Ti3GeN2 in P6_3/mmc, #194
functional: r²SCAN
rigidity modulus: 125 GPa
Young's modulus (Y): 313 GPa

parkerite-type Ni3Bi2Se2
functional: r²SCAN
Fermi-level DOS including spin-orbit effects: 0.40 per eV per atom